We ran r2SCAN+rVV10 on amorphous Al$_2$O$_3$-Nb$_2$O$_5$ (29 mol% Nb$_2$O$_5$, balance Al$_2$O$_3$) (remark: a learned potential made the glass; this method failed its lab check; its conductivities tend to be low) and found that its Allen-Feldman thermal conductivity (100 K) is 0.457 W/(m K), its Allen-Feldman thermal conductivity (150 K) is 0.696 W/(m K), its Allen-Feldman thermal conductivity (200 K) is 0.878 W/(m K), its Allen-Feldman thermal conductivity (250 K) is 1.01 W/(m K), its Allen-Feldman thermal conductivity (400 K) is 1.24 W/(m K) and its Allen-Feldman thermal conductivity (500 K) is 1.32 W/(m K).
When amorphous Al$_2$O$_3$-ZrO$_2$ (46 mol% Al$_2$O$_3$, balance ZrO$_2$) is calculated with r2SCAN+rVV10 (remark: a learned potential made the glass; this method failed its lab check; its conductivities tend to be low), the Allen-Feldman thermal conductivity (600 K) is 1.41 W/(m K).
We ran r2SCAN+rVV10 on amorphous ZnO-Ga$_2$O$_3$-WO$_3$ (14.9 mol% Ga$_2$O$_3$ and 14.9 mol% WO$_3$, balance ZnO) (remark: a learned potential made the glass; this method failed its lab check; its conductivities tend to be low) and found that its Allen-Feldman thermal conductivity (100 K) is 0.423 W/(m K), its Allen-Feldman thermal conductivity (150 K) is 0.537 W/(m K), its Allen-Feldman thermal conductivity (200 K) is 0.610 W/(m K), its Allen-Feldman thermal conductivity (250 K) is 0.660 W/(m K), its Allen-Feldman thermal conductivity (400 K) is 0.737 W/(m K) and its Allen-Feldman thermal conductivity (500 K) is 0.760 W/(m K).
When amorphous Nb$_{0.78}$La$_{0.08}$Ta$_{0.08}$Si$_{0.06}$O$_{2.39}$ is calculated with r2SCAN+rVV10 (remark: a learned potential made the glass; this method failed its lab check; its conductivities tend to be low), the Allen-Feldman thermal conductivity (100 K) is 0.374 W/(m K), the Allen-Feldman thermal conductivity (150 K) is 0.503 W/(m K), the Allen-Feldman thermal conductivity (200 K) is 0.593 W/(m K), the Allen-Feldman thermal conductivity (250 K) is 0.658 W/(m K), the Allen-Feldman thermal conductivity (400 K) is 0.769 W/(m K) and the Allen-Feldman thermal conductivity (500 K) is 0.805 W/(m K).
When amorphous Al$_2$O$_3$-HfO$_2$-Nb$_2$O$_5$ (30.5 mol% Al$_2$O$_3$ and 22.1 mol% Nb$_2$O$_5$, balance HfO$_2$) is calculated with r2SCAN+rVV10 (remark: a learned potential made the glass; this method failed its lab check; its conductivities tend to be low), the Allen-Feldman thermal conductivity (100 K) is 0.390 W/(m K), the Allen-Feldman thermal conductivity (150 K) is 0.563 W/(m K), the Allen-Feldman thermal conductivity (200 K) is 0.696 W/(m K), the Allen-Feldman thermal conductivity (250 K) is 0.796 W/(m K), the Allen-Feldman thermal conductivity (400 K) is 0.966 W/(m K) and the Allen-Feldman thermal conductivity (500 K) is 1.02 W/(m K).